At the DFT-r2SCAN level, BaAgZn₃ in Fmm2, no. 42 shows a hyperbolic bandwidth of 0.00 eV and an interband ε2 averaged over 800–2500 nm of 49. According to DFT-r2SCAN, Ti₄NbIr₅ in P4/mmm, no. 123 has a B0 of 250 GPa. According to r²SCAN+U, Sr4TiMo3O12 in P2/m has a largest on-site spin moment (sphere-integrated) of 1.04 Bohr magnetons. At the r²SCAN with HSE06 band edges level, the point defect Vac_S in Au₃SbS₃ in R3c, no. 161 (remark: further charges may be stable) shows a PL FWHM (300 K, electron capture, initial charge +2) of 0.28 eV. According to DFT-r2SCAN, CsTl₂LaF₆ in R3, no. 146 has an EFG tensor eigenvalue Vzz for Cs of 6.64 ×10²¹ V/m², a Cs-site field-gradient asymmetry parameter of 0.00, a Cs quadrupolar coupling constant CQ (absolute value) of 0.550 MHz, a maximum cesium nuclear quadrupole resonance (NQR) frequency of 0.118 MHz, an EFG tensor eigenvalue Vzz for La of 4.54 ×10²¹ V/m² and a La-site field-gradient asymmetry parameter of 0.00. According to r²SCAN+U, Li2CoTi3(PO4)6 in R3 has a B0 of 94 GPa. At the DFT-r2SCAN level, MoGaGe in P3₂12, no. 153 shows a 4s-projected electron count per Ge site in the occupied bands of 1.2, a mean energy of the filled germanium 4s states measured from the Fermi level of -8.82 eV, a 4p-projected electron count per Ge site in the occupied bands of 2.6 and a mean energy of the filled germanium 4p states measured from the Fermi level of -3.97 eV. At the DFT-r2SCAN level, B₂₂Fe₆₈Mo₁₀ glass (remark: a learned potential made the glass) shows a density (d) of 7.664 g/cm3, a mean coordination number of 12.145, an average bond length of 2.492 Å and an energy of formation ΔEf of 0.065 eV atom⁻¹. According to DFT-r2SCAN, Nb₃C₂H in Immm, no. 71 has a B0 of 255 GPa. According to r²SCAN+SOC, negative charge carriers (e⁻) in Sc₃IrC₄ in Immm, no. 71 (remark: The undoped crystal's own electrons and holes change the coefficient by 10 μV/K or more up to 10²¹ per cm³ at 300 K, up to 10²¹ at 600 K and up to 10²¹ at 900 K, and the second set's often at heavier doping and lower temperature too. Those values, of which some even have their sign reversed, hang on the overlap, and on giving electrons and holes the same relaxation time. r2SCAN can close a real gap) has a thermoelectric power (TEP) at 900 K with doping of 1e+18 per cubic centimetre of 20 uV/K, a thermoelectric power (TEP) at 900 K with doping of 1e+19 per cubic centimetre of 20 uV/K, a thermoelectric power (TEP) at 900 K with doping of 1e+20 per cubic centimetre of 20 uV/K and a thermoelectric power (TEP) at 900 K with doping of 1e+21 per cubic centimetre of 22 uV/K. At the r²SCAN+rVV10 level, C₃₄H₃₀N₄O₁₂ in P1̄, no. 2 shows a me*[100] of 2.9 m_e. At the DFT-r2SCAN level, CuGaSeS in I212121 shows an rms displacement of Se along the a axis at 298 K of 0.089 Å, a r.m.s. amplitude of vibration of selenium parallel to the b axis at 298 K of 0.094 Å, an rms thermal displacement of Se atoms parallel to c at 298 K of 0.091 Å, an rms displacement of S along the a axis at 298 K of 0.091 Å, a r.m.s. amplitude of vibration of sulfur parallel to the b axis at 298 K of 0.091 Å and an rms thermal displacement of S atoms parallel to c at 298 K of 0.093 Å. At the v2-sregTM level, TaMo₂S₃Se₃ in Cm, no. 8 ((001) biaxial strain, ε∥ = +1.5%, ε⊥ = 0) shows a DOS within ~0.2 eV of EF of 0.330 states/eV per atom. At the r²SCAN+SOC level, C₁₆H₁₇NO₄S₂ in P1̄, no. 2 shows a spin-orbit-induced spin splitting in the valence band of 0.00 meV, a spin-splitting coefficient αVB of 0.00 eV Å, a conduction-electron spin splitting of 0.00 meV and a linear spin-splitting coefficient of the conduction band of 0.00 eV Å. According to DFT-r2SCAN, La₃Rh₂Pt₇ in R3̄m, no. 166 has a La 5d PDOS at EF (states/eV/La atom) of 0.45, a La 4f PDOS at EF (states/eV/La atom) of 0.052, a Rh 4d PDOS at EF (states/eV/Rh atom) of 1.01 and a Pt 5d PDOS at EF (states/eV/Pt atom) of 0.43. At the r²SCAN+rVV10 level, Cs₂CdCl₂F₂ in I4/mmm, no. 139 shows a m* of holes parallel to the (001) plane of 2.6 m_e and a hole mass parallel to the c-axis of 50 m_e. At the HSE06+SOC level, negative charge carriers (e⁻) in BiInAl₂S₆ in C2/c, no. 15 shows a maximum PF/τ at room temperature of 7.4 ×10¹⁰ W/(m K² s), a maximum PF/τ at 600 K of 16 ×10¹⁰ W/(m K² s) and a maximum PF/τ at 900 K of 19 ×10¹⁰ W/(m K² s). According to PBEsol+DMFT, Ca₂MnO₄ in I4/mmm, no. 139 (at the lattice parameters of Ca₂TaO₄) has a calculated bandgap energy of 1.19 eV. According to r²SCAN+rVV10, BaMgAgBi₂ in I4̄m2, no. 119 has an average Bader charge of Ba of 1.30 e, an average Bader charge of Mg of 1.52 e, an average Bader charge of Ag of -0.39 e and an average Bader charge of Bi of -1.22 e. At the r²SCAN+rVV10 level, CuZn (110)/AlN (101̄0) (remark: this method failed its lab check) shows a work of separation W_sep of 1.79 J/m², a work of adhesion Wad (at most 2γ_metal) of 1.79 J/m² and a Young's contact angle of 84 degrees. At the AM05 level, Ba₂AuSb in P4/mmm, no. 123 (at the lattice parameters of Sr₂AuSb) shows a DOS within ~0.2 eV of EF of 0.336 states/eV per atom and a Fermi-surface average of vF of 5.105 10⁵ m/s. At the DFT-r2SCAN level, Ag₂PO₃F in C2/c, no. 15 shows an energy above the convex hull of 4 meV/atom, an energy of cohesion of 4.23 eV atom⁻¹ and a theoretical density of 5.54 g/cm3. At the DFT-r2SCAN level, SrPdAu in C2/m, no. 12 shows an average atomic basin volume of strontium from Bader analysis of 18.6 Å3, an average atomic basin volume of palladium from Bader analysis of 24.4 Å3 and an average atomic basin volume of gold from Bader analysis of 27.3 Å3. At the r²SCAN+U level, Ti2(SO4)3 in P-1 shows a calculated slope of the minimum direct gap vs. ln(V/V0) of -1.01 eV, a fractional change in magnetic moment per fractional change in volume of 0.11 and a bulk modulus of elasticity of 40.6 GPa. According to DFT-r2SCAN, SrIrAl4Si2 in P4/mmm has a Sr 4d PDOS at EF (states/eV/Sr atom) of 0.15, an Ir 5d PDOS at EF (states/eV/Ir atom) of 0.12, an Al 3p PDOS at EF (states/eV/Al atom) of 0.21 and a Si 3p PDOS at EF (states/eV/Si atom) of 0.16. According to DFT-HSE06, EuY₂F₈ in Cm, no. 8 has a calculated bandgap energy of 3.93 eV. At the r²SCAN with HSE06 band edges level, interstitial Ga in In3GaO6 in Ia-3 (in the growth that favours it most) (remark: further charges may be stable) shows an E_form at the VBM (q = +3) of -4.34 eV and an E_form at the VBM (q = 0) of 3.57 eV. According to DFT-HSE06, Sr₂HfSnO₆ in C2/m, no. 12 (at the lattice parameters of Sr₂TiSnO₆) has a calculated bandgap energy of 6.66 eV. At the DFT-r2SCAN level, Ta2GaC in R3m shows an electronic density of states N(EF) with SO coupling of 0.38 per eV per atom. At the r²SCAN+rVV10 level, IrSbAs in P21/c shows a volume per atom of 19.8 Å^3/atom. According to DFT-r2SCAN, Ti3V3C in Fd-3m has a fractional change in magnetic moment per fractional change in volume of 8.88 and a bulk modulus of elasticity of 156 GPa. At the r²SCAN+rVV10 level, Cs₂NbI₄Cl₂ in I4/mmm, no. 139 shows an electron density-of-states effective mass of 3.1 m_e, a conduction-band effective DOS at room temperature of 1.3e+20 cm⁻³, an energy separation to the next conduction band of the same spin of 0.04 eV, an effective mass of a hole (m*h) of 6.2 m_e, a valence band DOS mass of 4.8 m_e and a Nv at room temperature of 2.6e+20 cm⁻³.